Calculations on AuIn6La6NiPt4 [P-62m] with PET-OMat-S (machine-learned potential) yield a bulk modulus of 78 GPa.
With r²SCAN, we obtain for Al3B2P5 [Imm2] a bulk modulus of 108 GPa.
When Ca3Cr2O12Si3 (Ia-3d) is measured, the bulk modulus is 155 GPa (uvarovite, powder, 298 K, Birch fit with B' fixed at 5, high-pressure X-ray diffraction). Calculations on uvarovite (Ca3Cr2O12Si3) with r2SCAN0 yield a bulk modulus of 171 GPa.
Calculations on Np2O2S [P-3m1] with r²SCAN yield a bulk modulus of 102 GPa.
Calculations on Al2AsBi3In2 [P3m1] with GGA-PBEsol yield a bulk modulus of 43 GPa.
With GGA-PBEsol, we obtain for KLiS [P-6m2] a bulk modulus of 29 GPa.
With r2SCAN+rVV10, we obtain for C26H6F10N2 [P-1] a bulk modulus of 16 GPa.
With r²SCAN, we obtain for Ti4GaSnN2 [P-6m2] a bulk modulus of 165 GPa.
Calculations on CoGaV2 [Immm] with r²SCAN yield a bulk modulus of 174 GPa.
With r²SCAN, we obtain for MoPt7 [I4/mmm] a bulk modulus of 272 GPa.
With GGA-PBEsol, we obtain for LiNaO4Pd3 [Imm2] a bulk modulus of 88 GPa.
Calculations on BeCa2N2 [Ibam] with r²SCAN yield a bulk modulus of 110 GPa.
With r²SCAN, we obtain for Na2O2 [Cmce] a bulk modulus of 53 GPa.
With HSE, we obtain for La4Se3Sn [I4/mmm] a bulk modulus of 65 GPa.
Calculations on β-MnO5Te2 with r2SCAN+U yield a bulk modulus of 59 GPa.
Calculations on AlCaSr2 [P4mm] with SevenNet-0 (machine-learned potential) (remark: doubtful: it relaxed to a cell whose proportions differ from the given one's by over 8%) yield a bulk modulus of 16 GPa.